| Compound | Space group | System | Functional | Result |
|---|---|---|---|---|
| tetragonal MnRu5Ga4 | No. 123 | - | r2SCAN | volume dependence of the magnetic moment, ∂ln m/∂ln V 1.88; bulk modulus B 221 GPa |
| orthorhombic Ca2NiPtGa | No. 44 | at 4.5 GPa | PBEsol | wavenumber of the lowest-lying optical phonon at the Brillouin zone centre (negative if imaginary) 103.0 1/cm |